Simulation summary

Cs₂PbPBr [Cmmm, no. 65] by DFT-LDA → unit cell volume (Z = 2) 381.5 Å³, volume per atom 38.15 Å³